r2SCAN with HSE06 band edges gives an O_{i} center in Li2GeO3 (Cmc21) a unpaired electrons (charge +2) of 0.00, a unpaired electrons (charge +1) of 1, a unpaired electrons (charge 0) of 0.00, a unpaired electrons (charge -1) of 1 and a unpaired electrons (charge -2) of 0.00.

r2SCAN+rVV10 with HSE06 band edges gives Co on Cu's site in Cu2InGaTe2Se2 (C2) (site 2b at 0 0.27 0.5) (remark: further charges may be stable) a unpaired electrons (charge +1) of 3 and a unpaired electrons (charge 0) of 2.

r2SCAN with HSE06 band edges predicts that a V_{Ba} center in Ba4Ga2O7 (P21/c) (4e (0.25, 0.55, 0.79)) has a unpaired electrons (charge +2) of 0.00, a unpaired electrons (charge +1) of 1, a unpaired electrons (charge 0) of 0.00, a unpaired electrons (charge -1) of 1 and a unpaired electrons (charge -2) of 0.00.

r2SCAN+rVV10 with HSE06 band edges gives Sb on Se's site in PdSe2 (P21/c) (remark: further charges may be stable) a unpaired electrons (charge 0) of 1 and a unpaired electrons (charge -1) of 0.00.

r2SCAN with HSE06 band edges gives a Rh_{i} center in delafossite AgRhO2 (R-3m) a unpaired electrons (charge +3) of 2, a unpaired electrons (charge +1) of 2, a unpaired electrons (charge 0) of 1 and a unpaired electrons (charge -1) of 0.00.

r2SCAN+rVV10 with HSE06 band edges gives a Cl_{O} center in S2I2O11 (P21/c) (4e (0.08, 0.67, 0.68)) a unpaired electrons (charge +1) of 0.00, a unpaired electrons (charge 0) of 1 and a unpaired electrons (charge -1) of 0.00.

r2SCAN with HSE06 band edges gives Nb on Ti's site in Bi2Ti2O7 (C2/m) a unpaired electrons (charge +1) of 0.00, a unpaired electrons (charge 0) of 1, a unpaired electrons (charge -1) of 0.00, a unpaired electrons (charge -2) of 1 and a unpaired electrons (charge -3) of 0.00.

r2SCAN+rVV10 with HSE06 band edges predicts that an O_{Se} center in BaAsSe3 (P21/c) (4e (0.13, 0.19, 0.95)) (remark: further charges may be stable) has a unpaired electrons (charge +1) of 1 and a unpaired electrons (charge 0) of 0.00.

r2SCAN with HSE06 band edges gives a Li_{Zn} center in Bi6ZnO7(PO4)2 (C2) a unpaired electrons (charge +2) of 1, a unpaired electrons (charge +1) of 0.00 and a unpaired electrons (charge -1) of 0.00.

r2SCAN+rVV10 with HSE06 band edges predicts that a Fe_{Ga} center in GaAl3Sb4 (P-43m) has a unpaired electrons (charge 0) of 5 and a unpaired electrons (charge -1) of 4.

r2SCAN+rVV10 with HSE06 band edges predicts that a V_{Hf} center in KAgHfTe2Se (P21/m) (remark: further charges may be stable) has a unpaired electrons (charge 0) of 0.00 and a unpaired electrons (charge -3) of 1.

r2SCAN with HSE06 band edges gives a V_{Ru} center in RuMo2Se4 (P-1) (remark: further charges may be stable) a unpaired electrons (charge 0) of 0.00, a unpaired electrons (charge -1) of 1 and a unpaired electrons (charge -2) of 0.00.